## Be1 P2 in C2/c, (110) facet, top layer 2 P, then BeP, from the bulk band edges
r²SCAN results
surface electron affinity χ: 4.62 eV

## Ca2 Se3 Sn1 in Immm, (103) facet, top layer Ca2 Se3 Sn1, then Ca2 Se3 Sn1, from the bulk band edges
r2SCAN+rVV10 results
surface electron affinity χ: 2.53 eV